## trigonal diiron silicide (Fe2Si) (P-3m1), Al on the Si site, site fraction 1/12
HSE12s results
DOS near E_F (about ±0.4 eV): 0.343 states/eV per atom
spin polarisation of the electronic states near the Fermi level: -42.30 %
cell spin magnetic moment: 59.41 μB
maximum local spin moment: 3.124 μB